First-principles data

[r²SCAN] Ta4Nb3Zn [P4/mmm]: convex hull distance ΔE_hull = 54 meV per atom, cohesive energy (E_coh) = 6.57 eV/atom, density of states at the Fermi level = 1.12 per eV per atom, unrenormalised electronic heat capacity coefficient = 21.20 mJ/(mol K²), ρ_calc = 12.68 g/cm^3, spin-orbit-corrected formation energy per atom = 0.000 eV/atom
[r²SCAN] Sc4SbAsSe2 [P2/m]: convex hull distance ΔE_hull = 40 meV per atom, cohesive energy (E_coh) = 4.91 eV/atom, density of states at the Fermi level = 0.46 per eV per atom, unrenormalised electronic heat capacity coefficient = 8.72 mJ/(mol K²), ρ_calc = 5.11 g/cm^3, spin-orbit-corrected formation energy per atom = -1.590 eV/atom
[r²SCAN] Ga2Ir2NiCrTi2 [P-4m2]: convex hull distance ΔE_hull = 30 meV per atom, cohesive energy (E_coh) = 5.33 eV/atom, density of states at the Fermi level = 0.51 per eV per atom, unrenormalised electronic heat capacity coefficient = 9.68 mJ/(mol K²), ρ_calc = 11.01 g/cm^3, spin-orbit-corrected formation energy per atom = -0.649 eV/atom
[r2SCAN+rVV10] SnTiNiSe3 [P21/m]: convex hull distance ΔE_hull = 110 meV per atom, cohesive energy (E_coh) = 4.31 eV/atom, density of states at the Fermi level = 0.13 per eV per atom, unrenormalised electronic heat capacity coefficient = 1.80 mJ/(mol K²), ρ_calc = 6.13 g/cm^3, spin-orbit-corrected formation energy per atom = -0.736 eV/atom
[r²SCAN] LaScZn2Al2 [P-3m1]: convex hull distance ΔE_hull = 0.0 meV per atom, cohesive energy (E_coh) = 3.51 eV/atom, density of states at the Fermi level = 0.53 per eV per atom, unrenormalised electronic heat capacity coefficient = 7.50 mJ/(mol K²), ρ_calc = 4.90 g/cm^3
[r²SCAN] ZrMnGe [P-62m]: convex hull distance ΔE_hull = 0.0 meV per atom, cohesive energy (E_coh) = 4.98 eV/atom, density of states at the Fermi level = 0.34 per eV per atom, unrenormalised electronic heat capacity coefficient = 2.43 mJ/(mol K²), ρ_calc = 7.05 g/cm^3
[r²SCAN] Pt4Sr2P3 [I-4m2]: convex hull distance ΔE_hull = 12 meV per atom, cohesive energy (E_coh) = 5.09 eV/atom, density of states at the Fermi level = 0.53 per eV per atom, unrenormalised electronic heat capacity coefficient = 11.25 mJ/(mol K²), ρ_calc = 10.26 g/cm^3, spin-orbit-corrected formation energy per atom = -1.011 eV/atom
[r2SCAN+rVV10] ordered Sr4As0.5P2.5 [I-4]: convex hull distance ΔE_hull = 57 meV per atom, cohesive energy (E_coh) = 3.85 eV/atom, density of states at the Fermi level = 0.91 per eV per atom, unrenormalised electronic heat capacity coefficient = 15.05 mJ/(mol K²), ρ_calc = 3.91 g/cm^3
[r2SCAN+rVV10] La3As2Te [P-3m1]: convex hull distance ΔE_hull = 0.0 meV per atom, cohesive energy (E_coh) = 5.45 eV/atom, density of states at the Fermi level = 0.28 per eV per atom, unrenormalised electronic heat capacity coefficient = 3.96 mJ/(mol K²), ρ_calc = 6.24 g/cm^3, spin-orbit-corrected formation energy per atom = -1.896 eV/atom
[r²SCAN] HfRhAu2 [Pmmn]: convex hull distance ΔE_hull = 10 meV per atom, cohesive energy (E_coh) = 5.29 eV/atom, density of states at the Fermi level = 0.46 per eV per atom, unrenormalised electronic heat capacity coefficient = 4.36 mJ/(mol K²), ρ_calc = 16.64 g/cm^3, spin-orbit-corrected formation energy per atom = -0.650 eV/atom
[r²SCAN] CuIrTiMg [F-43m]: convex hull distance ΔE_hull = 70 meV per atom, cohesive energy (E_coh) = 4.82 eV/atom, density of states at the Fermi level = 0.56 per eV per atom, unrenormalised electronic heat capacity coefficient = 5.28 mJ/(mol K²), ρ_calc = 9.35 g/cm^3, spin-orbit-corrected formation energy per atom = -0.456 eV/atom
[r²SCAN] Ti2Ta [P-1]: convex hull distance ΔE_hull = 71 meV per atom, cohesive energy (E_coh) = 5.71 eV/atom, density of states at the Fermi level = 1.21 per eV per atom, unrenormalised electronic heat capacity coefficient = 8.55 mJ/(mol K²), ρ_calc = 8.70 g/cm^3, spin-orbit-corrected formation energy per atom = 0.064 eV/atom
[r²SCAN] RhCoSi [Cmcm]: convex hull distance ΔE_hull = 35 meV per atom, cohesive energy (E_coh) = 5.49 eV/atom, density of states at the Fermi level = 0.55 per eV per atom, unrenormalised electronic heat capacity coefficient = 3.87 mJ/(mol K²), ρ_calc = 8.66 g/cm^3
[r2SCAN+rVV10] GaScTe2 [R-3m]: convex hull distance ΔE_hull = 87 meV per atom, cohesive energy (E_coh) = 3.98 eV/atom, density of states at the Fermi level = 0.12 per eV per atom, unrenormalised electronic heat capacity coefficient = 1.12 mJ/(mol K²), ρ_calc = 5.56 g/cm^3, spin-orbit-corrected formation energy per atom = -0.910 eV/atom
[r²SCAN] La2CuCdAs2O2 [P-4m2]: convex hull distance ΔE_hull = 36 meV per atom, cohesive energy (E_coh) = 4.97 eV/atom, density of states at the Fermi level = 0.22 per eV per atom, unrenormalised electronic heat capacity coefficient = 4.16 mJ/(mol K²), ρ_calc = 6.73 g/cm^3
[r2SCAN+rVV10] SnAg3Se4 [I-42m]: convex hull distance ΔE_hull = 48 meV per atom, cohesive energy (E_coh) = 3.17 eV/atom, density of states at the Fermi level = 0.66 per eV per atom, unrenormalised electronic heat capacity coefficient = 12.40 mJ/(mol K²), ρ_calc = 5.89 g/cm^3, spin-orbit-corrected formation energy per atom = -0.191 eV/atom
[r²SCAN] In2Au5Cu [Pbam]: convex hull distance ΔE_hull = 46 meV per atom, cohesive energy (E_coh) = 3.34 eV/atom, density of states at the Fermi level = 0.28 per eV per atom, unrenormalised electronic heat capacity coefficient = 5.20 mJ/(mol K²), ρ_calc = 14.85 g/cm^3, spin-orbit-corrected formation energy per atom = -0.113 eV/atom
[r²SCAN] ZnMnLa2C [P4/mmm]: convex hull distance ΔE_hull = 23 meV per atom, cohesive energy (E_coh) = 4.29 eV/atom, density of states at the Fermi level = 0.73 per eV per atom, unrenormalised electronic heat capacity coefficient = 8.60 mJ/(mol K²), ρ_calc = 6.10 g/cm^3
[r2SCAN+rVV10] YSr5Te6 [C2/m]: convex hull distance ΔE_hull = 29 meV per atom, cohesive energy (E_coh) = 4.36 eV/atom, density of states at the Fermi level = 0.25 per eV per atom, unrenormalised electronic heat capacity coefficient = 7.0 mJ/(mol K²), ρ_calc = 5.09 g/cm^3, spin-orbit-corrected formation energy per atom = -1.926 eV/atom
[r²SCAN] GaNi3Y2Ge4 [P-4m2]: convex hull distance ΔE_hull = 29 meV per atom, cohesive energy (E_coh) = 4.71 eV/atom, density of states at the Fermi level = 0.35 per eV per atom, unrenormalised electronic heat capacity coefficient = 8.3 mJ/(mol K²), ρ_calc = 7.26 g/cm^3
[r²SCAN] Ga4PtNi3 [R3]: convex hull distance ΔE_hull = 16 meV per atom, cohesive energy (E_coh) = 4.34 eV/atom, density of states at the Fermi level = 0.29 per eV per atom, unrenormalised electronic heat capacity coefficient = 5.52 mJ/(mol K²), ρ_calc = 10.38 g/cm^3, spin-orbit-corrected formation energy per atom = -0.456 eV/atom
[r2SCAN+rVV10] PdTa2Se7 [C2/m]: convex hull distance ΔE_hull = 9 meV per atom, cohesive energy (E_coh) = 4.71 eV/atom, density of states at the Fermi level = 0.10 per eV per atom, unrenormalised electronic heat capacity coefficient = 2.3 mJ/(mol K²), ρ_calc = 7.57 g/cm^3, spin-orbit-corrected formation energy per atom = -0.698 eV/atom
[r2SCAN+rVV10] Nd3Se4 [I-43d]: convex hull distance ΔE_hull = 29 meV per atom, density of states at the Fermi level = 0.70 per eV per atom, unrenormalised electronic heat capacity coefficient = 11.48 mJ/(mol K²), ρ_calc = 7.07 g/cm^3
[r²SCAN] Ni6IrZn [P4/mmm]: convex hull distance ΔE_hull = 9 meV per atom, cohesive energy (E_coh) = 4.62 eV/atom, density of states at the Fermi level = 0.78 per eV per atom, unrenormalised electronic heat capacity coefficient = 14.64 mJ/(mol K²), ρ_calc = 11.18 g/cm^3, spin-orbit-corrected formation energy per atom = -0.063 eV/atom